Computed values

1. tetragonal Tl2I3Br (space group I4mm, no. 107): r²SCAN+rVV10 mean atomic volume 40.0 A^3/atom